Task: estimate the r²SCAN+U+rVV10 result for Fe2TlI8 [No. 12].
Answer: calculated smallest direct gap 0.34 eV and calculated SOC-corrected band gap 0.28 eV

Q: What does DFT-HSE06 give for VCs2Br5Cl [No. 42]?
A: The calculated smallest direct gap is 1.77 eV.

Task: estimate the DFT-r2SCAN result for RhIn3Li3O8 [No. 166].
Answer: calculated smallest direct gap 0.31 eV

Q: What does DFT-HSE06 give for NaCdF3 [R3c]?
A: The calculated smallest direct gap is 5.59 eV and the calculated SOC-corrected band gap is 5.57 eV.

Q: What does vdW-DF2 give for Ba2ZnV2O8 [P21/c]?
A: The calculated smallest direct gap is 3.15 eV.

Task: estimate the DFT-HSE06 result for MoMgF6 [No. 163].
Answer: calculated smallest direct gap 2.38 eV

Task: estimate the DFT-HSE06 result for Li3Sr2NbP4 [P-3m1].
Answer: calculated smallest direct gap 1.20 eV, mass density 3.10 g/cm3 and E_compound − E_competing phases 61 meV/atom

Task: estimate the DFT-HSE06 result for C16H16CdN6O8 [No. 2].
Answer: calculated smallest direct gap 4.31 eV and calculated SOC-corrected band gap 4.29 eV

Q: What does DFT-HSE06 give for Hg2PO3F [No. 72]?
A: The calculated smallest direct gap is 2.69 eV, the calculated SOC-corrected band gap is 2.72 eV and the calculated SOC-corrected minimum direct gap is 2.72 eV.

Q: What does HSE06+D3 give for GaInAuCuSe4 [No. 82]?
A: The calculated smallest direct gap is 0.69 eV, the calculated SOC-corrected band gap is 0.64 eV, the mass density is 6.68 g/cm3 and the E_compound − E_competing phases is 42 meV/atom.

Q: What does DFT-HSE06 give for InBa3As3 [No. 62]?
A: The calculated smallest direct gap is 1.05 eV.

Task: estimate the DFT-HSE06 result for C12H16MoO7P [No. 2].
Answer: calculated smallest direct gap 3.18 eV and calculated SOC-corrected band gap 3.17 eV

Q: What does DFT-HSE06 give for Bi2YO3Cl3 [No. 129]?
A: The calculated smallest direct gap is 4.08 eV, the mass density is 6.28 g/cm3 and the E_compound − E_competing phases is 26 meV/atom.

Task: estimate the DFT-HSE06 result for Ba2CaPbF8 [I4/mmm].
Answer: calculated smallest direct gap 6.85 eV, calculated SOC-corrected band gap 5.79 eV and calculated SOC-corrected minimum direct gap 6.31 eV

Task: estimate the DFT-HSE06 result for ZnSrS2 [No. 62].
Answer: calculated smallest direct gap 3.44 eV

Q: What does DFT-HSE06 give for YAsO4 [No. 14]?
A: The calculated smallest direct gap is 6.15 eV.